1. K₃TaS₄ [No. 62]: r2SCAN+rVV10 volume of the unit cell 917.1 Å³, number of formula units Z 4
2. ordered In₀.₈Ga₀.₂P₀.₄Sb₀.₆ [No. 5]: r²SCAN unit-cell volume 598.5 Å³, number of atoms in the cell 20
3. rhombohedral lead orthophosphate: PBE unit cell volume (hexagonal axes, 39 atoms) 555.0 Å³
4. CdGaAsTe [No. 160]: PBEsol unit cell volume (hexagonal axes, 12 atoms) 335.2 Å³
5. IrGe [No. 62]: r2SCAN+rVV10 volume of the unit cell 123.6 Å³, number of formula units Z 4
6. CdSc₂S₄ thiospinel: r²SCAN volume of the unit cell 1249 Å³, number of atoms in the cell 56
7. ordered Sn₀.₁₂₅Ge₀.₁₂₅Si₀.₇₅ [No. 160]: LDA unit cell volume (hexagonal axes, 24 atoms) 515.7 Å³
8. LiCrVO₃ [No. 5]: r2SCAN+U unit cell volume 219.8 Å³, number of atoms in the cell 24